Formula	Space group	Theory	Result
Cu5Ga2Ti	No. 123	DFT-r2SCAN	nearest neighbours (Cu–Cu) 2.53 Å; nearest neighbours (Cu–Ga) 2.53 Å; nearest neighbours (Ti–Cu) 2.58 Å
Fe3MgMn3P4	No. 187	DFT-r2SCAN	nearest neighbours (Mn–P) 2.30 Å; nearest neighbours (Fe–P) 2.40 Å; nearest neighbours (Mg–P) 2.73 Å
BaPd2Sr2	No. 127	DFT-r2SCAN	nearest neighbours (Pd–Pd) 2.80 Å; nearest neighbours (Sr–Pd) 3.27 Å; nearest neighbours (Ba–Pd) 3.30 Å
B7ClO13Zn3 boracite	-	DFT-r2SCAN	nearest neighbours (B–O) 1.37 Å; nearest neighbours (Zn–O) 2.01 Å; nearest neighbours (Zn–Cl) 2.49 Å